Calculated properties

crystal  symmetry  functional  remark  result
CsNiPdF5  Imma  r2SCAN+U  -  energy above the hull (EAH) 0.0 meV/atom; ρ 5.07 g/cm3
tetragonal LuFrTe4  P4/nbm  r2SCAN+rVV10  -  energy above the hull (EAH) 10 meV/atom; ρ 6.86 g/cm3; formation energy with SOC -1.022 eV per atom
rhombohedral Ti3Sn2VP6O24  R3  r2SCAN+U  -  energy above the hull (EAH) 6 meV/atom; ρ 3.48 g/cm3; formation energy with SOC -2.618 eV per atom
Sr2AgGaF8  C2/m  r2SCAN meta-GGA  -  energy above the hull (EAH) 59 meV/atom; atomisation energy per atom 4.61 eV per atom; ρ 4.52 g/cm3
triclinic Cu2Ba2F7  P-1  r2SCAN meta-GGA  -  energy above the hull (EAH) 135 meV/atom; atomisation energy per atom 4.57 eV per atom; ρ 4.74 g/cm3
hexagonal HfK2H6  P-62m  r2SCAN meta-GGA  -  energy above the hull (EAH) 0.0 meV/atom; atomisation energy per atom 2.89 eV per atom; ρ 3.88 g/cm3; formation energy with SOC -0.433 eV per atom
monoclinic PuCaLiO5  C2/c  r2SCAN+U  -  energy above the hull (EAH) 52 meV/atom; ρ 5.58 g/cm3
Ca4SbI5  C2/m  r2SCAN+rVV10  -  energy above the hull (EAH) 6 meV/atom; atomisation energy per atom 3.61 eV per atom; ρ 4.02 g/cm3; formation energy with SOC -1.700 eV per atom
monoclinic PuRbBrCl3  C2/m  r2SCAN+U  -  energy above the hull (EAH) 34 meV/atom; ρ 4.47 g/cm3
C24H28LiN8PrS4  I-4  r2SCAN+rVV10  4f levels left out  energy above the hull (EAH) 163 meV/atom; ρ 1.62 g/cm3
triclinic C19H10O3  P-1  r2SCAN+rVV10  -  energy above the hull (EAH) 233 meV/atom; atomisation energy per atom 5.68 eV per atom; ρ 1.59 g/cm3
KHg2RhCl8  P-1  r2SCAN+rVV10  -  energy above the hull (EAH) 28 meV/atom; atomisation energy per atom 2.66 eV per atom; ρ 4.52 g/cm3; formation energy with SOC -1.099 eV per atom
rhombohedral HfSc3Tl3Te8  R-3m  r2SCAN+rVV10  -  energy above the hull (EAH) 11 meV/atom; atomisation energy per atom 4.14 eV per atom; ρ 6.64 g/cm3; formation energy with SOC -1.016 eV per atom
monoclinic CrMgSiO5  C2/c  r2SCAN+U  -  energy above the hull (EAH) 97 meV/atom; ρ 3.77 g/cm3
monoclinic TcPdI6  C2/m  r2SCAN+rVV10  -  energy above the hull (EAH) 37 meV/atom; atomisation energy per atom 2.68 eV per atom; ρ 5.87 g/cm3; formation energy with SOC -0.190 eV per atom
monoclinic KTb(C2O4)(SO4)·H2O  P21/c  r2SCAN+rVV10  4f levels left out  energy above the hull (EAH) 15 meV/atom; ρ 3.61 g/cm3
ScGaO3  C2/c  r2SCAN meta-GGA  -  energy above the hull (EAH) 7 meV/atom; atomisation energy per atom 6.04 eV per atom; ρ 4.60 g/cm3
monoclinic lithium gadolinium double tungstate  P2/c  r2SCAN meta-GGA  -  energy above the hull (EAH) 0.0 meV/atom; atomisation energy per atom 6.41 eV per atom; ρ 7.39 g/cm3; formation energy with SOC -2.712 eV per atom
trigonal NpAgKBr6  P-31c  r2SCAN+U  -  energy above the hull (EAH) 11 meV/atom; ρ 4.36 g/cm3
trigonal Nd2ONCl  P3m1  r2SCAN meta-GGA  4f levels left out  energy above the hull (EAH) 0.0 meV/atom; ρ 5.92 g/cm3
C13H10NO2P  C2  r2SCAN+rVV10  -  energy above the hull (EAH) 202 meV/atom; atomisation energy per atom 5.29 eV per atom; ρ 1.44 g/cm3
monoclinic ZnKCsI4  P21/m  r2SCAN+rVV10  -  energy above the hull (EAH) 0.0 meV/atom; atomisation energy per atom 2.63 eV per atom; ρ 4.18 g/cm3; formation energy with SOC -1.302 eV per atom
rhombohedral TaInNi2O6  R3  r2SCAN+U  -  energy above the hull (EAH) 41 meV/atom; ρ 7.62 g/cm3; formation energy with SOC -2.088 eV per atom
trigonal OsAgCsBr6  P312  r2SCAN+rVV10  -  energy above the hull (EAH) 97 meV/atom; atomisation energy per atom 3.01 eV per atom; ρ 4.58 g/cm3; formation energy with SOC -0.636 eV per atom
orthorhombic CuGdBaSe2S  Cmcm  r2SCAN+rVV10  -  energy above the hull (EAH) 0.0 meV/atom; atomisation energy per atom 5.09 eV per atom; ρ 6.16 g/cm3
Cs3GeCl7  P4/mbm  r2SCAN+rVV10  -  energy above the hull (EAH) 33 meV/atom; atomisation energy per atom 3.24 eV per atom; ρ 3.47 g/cm3
monoclinic C6H6Cl5NZr  P21/c  r2SCAN+rVV10  -  energy above the hull (EAH) 182 meV/atom; atomisation energy per atom 4.74 eV per atom; ρ 2.10 g/cm3
CuScSnSeS2  Cmcm  r2SCAN meta-GGA  -  energy above the hull (EAH) 102 meV/atom; atomisation energy per atom 4.31 eV per atom; ρ 4.97 g/cm3; formation energy with SOC -1.040 eV per atom
triclinic C10H10CoF6O5  P-1  r2SCAN+rVV10  -  energy above the hull (EAH) 258 meV/atom; atomisation energy per atom 4.74 eV per atom; ρ 1.97 g/cm3
triclinic C15H9ClO2  P-1  r2SCAN+rVV10  -  energy above the hull (EAH) 222 meV/atom; atomisation energy per atom 5.45 eV per atom; ρ 1.53 g/cm3
CsGeSb  P3m1  r2SCAN+rVV10  -  energy above the hull (EAH) 75 meV/atom; atomisation energy per atom 2.89 eV per atom; ρ 5.13 g/cm3; formation energy with SOC -0.341 eV per atom
CdIn2UCl8  P2/m  r2SCAN+U  -  energy above the hull (EAH) 96 meV/atom; ρ 3.68 g/cm3